1. tetragonal V4Zn5 in I4/mmm, #139: r2SCAN meta-GGA (remark: The state that began with all its spins parallel has moments of quite other sizes, and lies 4.6 meV per spin above this order in r2SCAN, which is far less than in the model. So its spins don't follow the model, and none of these values can be relied on) mean combined spin moment of each V atom and the polarization it induces 0.90 μ_B
2. Fe3Pt4Ga in Pmmm: DFT (PBEsol) ρ_calc 15.43 g/cm^3, avg. NN distance rNN 2.633 Å, unit-cell parameter a 3.689 Å, b-axis lattice constant 3.858 Å, c 7.694 Å, average distance from the Ga site to its 12 nearest neighbors 2.715 Å
3. orthorhombic La2PtAl in Amm2, #38: r2SCAN meta-GGA net magnetization 0.057 T, spin polarisation at the Fermi level 0.0 %
4. SrCaSn2O6 in P4/mmm: PBE0@PBE calculated band gap 4.01 eV
5. Hf2AgAu in Pmma: r2SCAN meta-GGA average imaginary part of the interband relative permittivity (800–2500 nm) 15
6. FeCuGe4 in I4/mcm: r2SCAN meta-GGA heat of formation 0.18 eV per atom
7. monoclinic W2HCl5 in Cm, #8: r²SCAN+U+rVV10 shear modulus 12 GPa, Young's modulus 29 GPa
8. orthorhombic ScCdSn in Cmmm, #65: r2SCAN meta-GGA mean atoms-in-molecules (AIM) basin volume for Sc 13.0 Å³, mean atoms-in-molecules (AIM) basin volume for Cd 22.8 Å³, mean atoms-in-molecules (AIM) basin volume for Sn 30.5 Å³
9. melt-quenched amorphous Si0.68Ca0.25Zr0.07O1.622N0.085: r²SCAN+rVV10 (remark: a learned potential made the glass) constant-volume specific heat (harmonic approximation, 500 K) 0.876 J/g·K, constant-volume specific heat (harmonic approximation, 600 K) 0.926 J/g·K
10. cubic TiTcPtAl in F-43m, #216: sX-LDA calculated band gap 0.20 eV
11. tetragonal ordered Sr0.8Ca0.2O in I4/m, #87: r2SCAN meta-GGA ρ_calc 4.73 g/cm^3, energy relative to competing phases 20 meV/atom, cohesive energy per atom 5.35 eV per atom
12. rhombohedral TaNb2Co9 in R-3m, #166: r2SCAN meta-GGA tantalum site moment -0.28 μ_B, niobium site moment -0.34 μ_B
13. AuGeTe3 in C2/m: r²SCAN+rVV10 free-carrier plasma frequency 2.50 eV, rms Fermi velocity ⟨v_F²⟩^(1/2) 5.07 ×10⁵ m/s, resistivity–mean free path product (ρλ) 42.1 ×10⁻¹⁶ Ω m², lowest Drude plasma frequency 1.12 eV, largest principal plasma frequency 3.17 eV, ρ × λ (best axis) 28.6 ×10⁻¹⁶ Ω m²
14. tetragonal Er2Mg2Ru in I4/mmm, #139, (0 0 1)-oriented surface, outermost layer Er, subsurface Ru: r2SCAN meta-GGA work function 3.02 eV
15. monoclinic Pd4AuB in C2/c, #15: r2SCAN meta-GGA CIE 1976 lightness 81, CIELAB a* 0.00, b* value 6, colour coordinate C* (CIELAB) 6
16. tetragonal Co2RuGaC in P4/mmm, #123: r²SCAN+SOC C orbital magnetic moment (spin quantization axis along c) -0.003 μ_B, mL(Co) with spins along the a direction 0.034 μ_B, mL(C) with spins along the a direction 0.001 μ_B